Calculated properties

With r2SCAN with HSE06 band edges, we obtain for a V_O center in monoclinic BaKO7Si2Y (P21/c, monoclinic) (Wyck. 4e, frac. coords 0.18 0.7 0.76, defect's lowest-energy growth limit) (remark: further charges may be stable) a midgap formation energy of 0.69 eV.
With PBEsol, we obtain for triclinic Ba3I2N4Sr (P1, triclinic) a lowest zone-centre optic mode frequency (negative when imaginary) of 57.52 cm^-1.
With r2SCAN with independent particles and HSE06's gap, where absorption reaches 1 per μm, we obtain for Ba3SiO5 (I4/mcm) (gap: HSE06, wavelength: 589, thickness: 500) (remark: 0.51 eV above the gap) a photon energy at α = 1 × 10⁴ cm⁻¹ of 5.55 eV.
With HSE06 + spin-orbit coupling, we obtain for electrons in CdSeO4·H2O (P21/c) a Seebeck coefficient (1e+18 cm⁻³ doping, 900 K) of -529 μV/K, a Seebeck coefficient (1e+19 cm⁻³ doping, 900 K) of -333 μV/K and a Seebeck coefficient (1e+20 cm⁻³ doping, 900 K) of -152 μV/K.
Calculations on Rb3GdSb2O6 (P-3m1) with r2SCAN yield an energy above the convex hull of 0.0 meV per atom, a cohesive energy (E_coh) of 4.50 eV/atom, a density ρ of 5.08 g/cm^3 and a formation energy per atom including spin-orbit coupling of -2.127 eV/atom.
Calculations on rhombohedral Ir3Pu2Zn (R-3m, rhombohedral) with r2SCAN yield a Zn-site V_zz of -6.27 ×10²¹ V/m², a Zn-site field-gradient asymmetry parameter of 0.01, a magnitude of the Zn quadrupole coupling constant of 18.5 MHz and a Zn NQR frequency ν_NQR (highest line) of 5.54 MHz.
With r2SCAN, we obtain for Sc7Ir2Te2 (Imm2) a reflectance at 450 nm of 37 %, a reflectance at 550 nm of 39 %, a reflectance at 633 nm of 43 % and a reflectance at 650 nm of 43 %.
Calculations on SrAs (10-10) [P-62m] covered by HfN (100) [Fm-3m] with r2SCAN+rVV10 (remark: this method failed a lab check: work of separation) yield a work of separation per unit area of 1.36 J m⁻².